Calculated properties

formula & space group & case & measured & method & remark & theoretical band gap E$_g$ [eV] \\
\hline
SrV4O9 & P4/n & - & - & DFT-HSE06 & - & 4.0 \\
Pt2Mo-type MoNi$_2$ & - & -1.5% biaxial strain in the (001) plane & - & DFT-HSE06 & - & 0.0 \\
orthorhombic ordered CsNa$_{0.5}$Li$_{0.5}$Te$_{0.25}$Se$_{0.75}$ & Fmm2 & at 1.5 GPa & - & DFT-r2SCAN & - & 2.8 \\
GaZnPdIr$_2$FeTi$_2$ & I2$_1$2$_1$2$_1$ & +1.2% uniaxial strain along [100] & - & DFT-r2SCAN & - & 0.0 \\
Ca2In2S5 & - & sheet, two layers, turned 180°, S over S & - & HSE06+D3 & - & 1.9 \\
triclinic BaMg$_3$GeN$_4$ & P-1 & - & - & DFT-HSE06 & - & 3.6 \\
RbFeMo2O8 & P-3m1 & - & - & r²SCANh & - & 3.5 \\
orthorhombic ZrSnGe & Cmcm & - & - & DFT-PBEsol & - & 0.0 \\
InY2AlN4 & I-4 & - & - & evGW@r²SCAN & - & 3.0 \\
orthorhombic Ag$_3$ReCl$_8$ & C222 & - & - & DFT-HSE06 & - & 0.0 \\
monoclinic InCoGaF$_6$ & C2 & - & - & DFT-PBEsol & doubtful: two programs disagree under PBEsol & 0.4 \\
orthorhombic Mn$_3$Al$_4$Ge$_2$ & Immm & - & - & DFT-r2SCAN & - & 0.0 \\
tetragonal Rb$_2$GeBr$_5$Cl & I4mm & - & - & DFT-HSE06 & - & 1.7 \\
TaIr3 & P63/mmc & on the lattice of TaNi3 & - & DFT-HSE06 & - & 0.0 \\
rhombohedral CaIrF$_6$ & R-3 & - & - & DFT-HSE06 & - & 2.1 \\
cubic YbSn$_3$ & Pm-3m & - & - & DFT-r2SCAN & - & 0.0 \\
Cs2GeClBr5 & I4mm & - & - & DFT (LDA) & - & 1.0 \\
trigonal ordered Ba$_{0.5}$Sr$_{0.5}$AuAs & P-3m1 & - & - & DFT-HSE06 & - & 0.0 \\
body-centered cubic argon & - & - & Ar (fcc, Fm-3m): band gap = 14.19 eV & HSE06+D3 & - & 10.2 \\
trigonal ScTiPbN & P-3m1 & P-3m1 order with 17% unlike pairs & - & DFT-PBEsol & - & 0.0 \\
RuCoSi4 & R-3m & - & - & AM05 & - & 0.0 \\
hexagonal magnesium boron nitride & P6$_3$/m & at 12 GPa & - & DFT-HSE06 & - & 3.6 \\
monoclinic Fe$_3$V(PO$_4$)$_4$ & Pm & - & - & DFT-HSE06 & - & 2.4 \\
MnIn2S2Se2 & C2 & spins up-up-down & - & HSE03 & - & 1.8 \\
ThTeF2 & Pmmn & - & - & DD-r²SCANH & - & 2.4 \\
monoclinic scandium oxyiodide & C2/m & -1% biaxial strain in the (100) plane & - & r²SCANh & - & 3.0 \\
rhombohedral ordered Ge$_{0.125}$Si$_{0.875}$ & R-3m & - & - & DFT-HSE06 & - & 1.1 \\
SnHf2SiO8 & Immm & - & - & DFT-PBEsol & - & 2.0 \\
monoclinic ordered Mg$_{0.25}$Cd$_{0.5}$Zn$_{0.25}$Se & Pm & - & - & DFT-HSE06 & - & 2.1 \\
Y5Sc4 & I4/mmm & - & - & DFT-r2SCAN & - & 0.0 \\
orthorhombic Hf$_4$O(110) surface & Fdd2 & 14.9 Å film & - & DFT-HSE06 & - & 0.0 \\
monoclinic TlCoTaS$_3$ & P2$_1$/m & - & - & DFT-r2SCAN & - & 0.0 \\